When valence-band holes in VAgOF4 (P21/c) is calculated with HSE06 + SOC (remark: The holes are so heavy that they may hop rather than move in bands, which the calculation assumes), the Seebeck coefficient at room temperature and a carrier concentration of 1e+18 cm⁻³ is 740 μV/K, the Seebeck coefficient at room temperature and a carrier concentration of 1e+19 cm⁻³ is 541 μV/K, the Seebeck coefficient at room temperature and a carrier concentration of 1e+20 cm⁻³ is 343 μV/K and the Seebeck coefficient at room temperature and a carrier concentration of 1e+21 cm⁻³ is 143 μV/K.